DFT results

compound & space group & theory & formation enthalpy [eV per atom] & measured \\
\hline
NaAg$_{2}$As$_{2}$ & I4/mmm, tetragonal & r²SCAN & -0.2 & - \\
PtI2 & R-3 & r2SCAN+rVV10 & -0.1 & PtI2 (phase not stated): formation enthalpy -17.15 kJ/mol (298 K) \\
SrAu & Pnma, orthorhombic & GGA-PBEsol & -0.7 & - \\
Li$_{3}$ZrPd$_{4}$ & Im$\bar{3}$m, cubic & r²SCAN & -0.5 & - \\
U3Sb2As3 & P21/m & r2SCAN+rVV10 & -0.8 & - \\
ZrCoSi & Pnma & GGA-PBE & -0.9 & - \\
BaMgGe & P4/nmm, tetragonal & r²SCAN & -0.6 & - \\
Pb$_{2}$SnS$_{4}$ & Pbam, orthorhombic & r²SCAN & -0.6 & - \\